Computed values

## In2CoNiSn2 (space group R3m), -0.8% biaxial strain in the (11-20) plane
r2SCAN meta-GGA results
out-of-plane strain normal to (11-20): 0.716 %

## ordered InAs0.4Sb0.6 (space group R3m), biaxially strained by +1.5% in the (11-20) plane
r2SCAN meta-GGA results
out-of-plane strain normal to (11-20): -1.015 %